r2SCAN meta-GGA run on Rb2Te2S [Cc] finished: calculated E_gap = 0.94 eV
r2SCAN+rVV10 run on K2Tl2Al3F13 [P2_1/c] finished: magnetization M = 0.00 μB/atom
revPBE run on alpha-Pt2Si, +3% (001) biaxial strain, out-of-plane dimension fixed finished: minimum optical phonon frequency ω_min at the Γ point (imaginary modes negative) = 116.0 cm-1
DFT (PBEsol) run on γ-LiBO2, biaxial ε_∥ = -0.75%, (001) plane finished: C33 = 234.9 GPa, C44 = 166.9 GPa, elastic strain energy = 0.589 meV per atom, mean in-plane normal stress in the tension-positive convention = -1.692 GPa, ν (Hill average) = 0.226, isotropic aggregate V_P = 10.55 km s⁻¹
r2SCAN+D3(BJ) run on SnGeBi4Te8 [Cm], sheet, 1 layer finished: cleavage energy = 0.33 J m⁻²
r2SCAN meta-GGA run on Sr3SnS4 [R3m] finished: magnetization M = 0.00 μB/atom
r2SCAN meta-GGA run on NiBe7B2 [I4/mmm], ISPIN = 1 finished: volume = 8.1 Å3/atom
r2SCAN+U run on SrMnOF4 [Imma] finished: ΔH_f = -3.08 eV per atom